| formula | symmetry | system | method | remark | formation energy per atom [eV per atom] | lab value |
|---|---|---|---|---|---|---|
| BaY2TiN4 | Cmcm | - | r²SCAN | - | -1.68 | - |
| K6H2ClF3 | Cm | - | r²SCAN | - | -1.90 | - |
| AuCu5Sn6 | P-31m | - | PET-OMat-S (machine-learned potential) | - | -0.05 | - |
| BSb | F-43m | - | optB86b-vdW | - | 0.36 | - |
| Mg4NbPd5 | P4/mmm | - | r²SCAN-L | doubtful: it includes the strain energy of another functional's geometry | -0.58 | - |
| LaPtZn | P-6m2 | - | rev-vdW-DF2 | - | -0.85 | - |
| CaCu | P63/mmc | spin-restricted | r²SCAN | - | -0.10 | - |
| Zr2Ir3Pt3 | Pmmm | - | r²SCAN | - | -0.94 | - |
| LaHfSbO6 | P312 | - | r²SCAN | - | -2.95 | - |
| Ca2RhCu | P21/m | - | r²SCAN | - | -0.27 | - |
| Sc2Ir5SiB2 | P4/mbm | - | r²SCAN | - | -0.93 | - |
| BaP8 | P-1 | - | r²SCAN | - | -0.41 | - |
| LuSi | Cmcm | - | GGA-PBEsol | - | -0.87 | - |
| NaAlP2S6 | Fdd2 | - | r²SCAN+rVV10 | - | -0.77 | - |
| AgInTe2 | Amm2 | - | WC | doubtful: it includes the strain energy of another functional's geometry | -0.07 | AgInTe2 (I-42d): formation enthalpy -123 kJ/mol |
| Y4AlAs5 | I4/m | - | PET-OMAD-S (machine-learned potential) | - | -1.23 | - |